Computed values

| Compound | Symmetry | Theory | Result |
|---|---|---|---|
| monoclinic AgGeF₅ | C2/c, #15 | DFT-r2SCAN | electric field gradient V_zz at Ag -3.23 ×10²¹ V/m²; electric field gradient asymmetry η at the silver nucleus 0.17; electric field gradient V_zz at Ge 15.0 ×10²¹ V/m²; electric field gradient asymmetry η at the germanium nucleus 0.20; Ge quadrupolar coupling constant C_Q (absolute value) 70.9 MHz; highest pure quadrupole resonance frequency of germanium 11.8 MHz |
| tetragonal Cr-Pt-Ga compound Cr₂Pt₉Ga | P4/mmm, #123 | DFT-r2SCAN | mean net atomic charge of Cr from Bader analysis 1.19 e; mean net atomic charge of Pt from Bader analysis -0.38 e; mean net atomic charge of Ga from Bader analysis 0.99 e |
| orthorhombic BaY₂NiO₅ (barium yttrium nickel oxide) | Immm, #71 | DFT-r2SCAN | site-averaged Ni spin moment (incl. induced contributions) 1.91 μB |
| Ba2Cu3VS6 | C2/c | DFT-r2SCAN | maximum phonon wavenumber 499 cm-1; frequency of the uppermost LO branch as q → 0 499 cm-1; arithmetic mean of the phonon frequencies 183 cm-1; T_D derived from the average phonon frequency 351 K; largest gap in the vibrational density of states (VDOS) 66 cm-1; zero-point energy 34.1 meV/atom |